Calculated properties

According to SevenNet-0 (machine-learned potential), sudburyite (PdSb) has a conventional cell volume (Z = 2) of 84.38 Å³ and a volume per atom of 21.09 Å³.
According to PET-OMAD-S (machine-learned potential), tetragonal CaAl2HfO6 [P4/mmm, #123] has a conventional cell volume of 96.68 Å³, a number of atoms in the cell of 10 and a volume per atom of 9.668 Å³.
At the r²SCAN level, orthorhombic Mg3Ni4Si4 [Immm, #71] shows a conventional cell volume of 303.2 Å³ and a number of atoms in the cell of 22.
According to HSE06+D3(BJ), α-TiNBr [Pmmn, #59] has a conventional cell volume of 104.5 Å³, a number of atoms in the cell of 6 and a volume per atom of 17.42 Å³.
At the r²SCAN level, K2CaI4 [C2/m] shows a conventional cell volume of 594.4 Å³ and a number of atoms in the cell of 14.
According to r²SCAN, monoclinic Ca3Ta2O8 [C2/m, #12] (remark: doubtful: two programs disagree under PBEsol) has a conventional cell volume of 379.7 Å³, a number of atoms in the cell of 26 and a volume per atom of 14.60 Å³.
According to HSE, Cs2HgSn [Cmcm] has a conventional cell volume (Z = 4) of 761.3 Å³ and a volume per atom of 47.58 Å³.
According to HSE, cubic KAcCl4 [Fd-3m, #227] has a conventional cell volume of 3041 Å³, a number of atoms in the cell of 96 and a volume per atom of 31.67 Å³.
At the PET-OMat-S+D3(BJ) (machine-learned potential) level, CdHg6SeTe4S2 [Cm] shows a conventional cell volume of 878.3 Å³ and a number of formula units Z of 2.
At the r2SCAN+rVV10 level, monoclinic Si [C2/m, #12] shows a conventional cell volume of 257.4 Å³ and a number of atoms in the cell of 12.
According to r2SCAN+rVV10, PdPt3 [Pm-3m] has a conventional cell volume (Z = 1) of 60.04 Å³.
According to HSE, monoclinic ordered Mg0.5Cd0.25Hg0.25Se [Cm, #8] has a conventional cell volume (16 atoms) of 444.4 Å³ and a volume per atom of 27.78 Å³.
At the GGA-PBEsol level, D019 Ti3Al shows a conventional cell volume of 128.7 Å³, a number of atoms in the cell of 8 and a volume per atom of 16.09 Å³.
At the r²SCAN level, rhombohedral Cs3BSe3 [R-3c, #167] shows a conventional cell volume (hexagonal axes) of 3515 Å³, a number of formula units Z of 12 and a volume per atom of 41.84 Å³.
According to PET-OMAD-S (machine-learned potential), tetragonal Al2SiSe [I-42d, #122] has a conventional cell volume (16 atoms) of 372.4 Å³.
At the GGA-PBEsol level, orthorhombic Pd2Ni12CuAg [Cmmm, #65] shows a conventional cell volume (Z = 2) of 365.7 Å³ and a volume per atom of 11.43 Å³.
At the BLYP level, Ba2YInTe5 [Cmc21] shows a conventional cell volume of 1457 Å³ and a number of formula units Z of 4.
According to PET-OMAD-S (machine-learned potential), orthorhombic AgCuO2 [Pmmm, #47] has a conventional cell volume (4 atoms) of 50.21 Å³.
According to PET-OMAD-S (machine-learned potential), orthorhombic ZnSnN2 [Pna21, #33] has a conventional cell volume of 214.5 Å³ and a number of formula units Z of 4.
At the GGA-PBEsol level, monoclinic Sr2PdNiAs4 [Pm, #6] shows a conventional cell volume (Z = 1) of 164.2 Å³.
At the r²SCAN level, rhombohedral InZr2N2 [R3m, #160] shows a conventional cell volume (hexagonal axes) of 461.7 Å³, a number of formula units Z of 6 and a volume per atom of 15.39 Å³.
At the r²SCAN level, rhombohedral MoB3 [R-3m, #166] shows a conventional cell volume (hexagonal axes, 24 atoms) of 219.4 Å³.
At the GGA-PBEsol level, hexagonal PbGe [P63mc, #186] shows a conventional cell volume (4 atoms) of 125.0 Å³.
According to MACE-MPA-0 (machine-learned potential), L10 FeNi [P4/mmm] has a conventional cell volume (Z = 1) of 22.77 Å³ and a volume per atom of 11.38 Å³.